Computed values

formula	space group	case	functional	remark	result
Rb2SrCd2O4	#12	-	r²SCAN shifted to the HSE06 gap	-	theoretical onset–gap separation (E_onset − E_gap) 0.09 eV; E_onset (direct absorption, α = 10/μm) 3.78 eV; absorption coefficient at 589 nm from direct transitions 0.00 per μm; ideal PCE at 0.5 μm absorber thickness (direct transitions only) 7.6 %
KNiPS4	#136	-	r²SCAN+rVV10	-	bulk elastic modulus 21 GPa
Ba2SmInSe5	#36	-	revPBE+D3	4f levels left out	theoretical smallest direct band-gap energy Eg,dir 1.13 eV
FePd2Au2	I4/mmm	-	r²SCAN	-	volume-normalized absorption cross section of a small nanosphere in water (400–700 nm) 18 μm²/μm³; volume-normalized absorption cross section of a small nanosphere in water (700–1350 nm) 3.6 μm²/μm³
RbSbBrF3	P-1	(010) surface, ending in F over Rb, from the bulk band edges	r²SCAN	-	surface electron affinity 2.3 eV
Ca5P3	#63	-	r²SCAN+rVV10	the magnetic order is undecided	maximum local moment m_max 0.04 Bohr magnetons; magnetization 0.04 T; magnitude of the spin polarization at the Fermi level 67 %
CaMn2O4	#70	-	r²SCAN+U	-	mean Ca Bader volume 11.4 Å³; mean Mn Bader volume 8.7 Å³; mean O Bader volume 13.5 Å³
Am2OI3	#12	-	r²SCAN+rVV10	-	bulk resistivity times mean free path along the axis where the product is largest 442 ×10⁻¹⁶ Ω m²; transport spin polarization Pt 100 %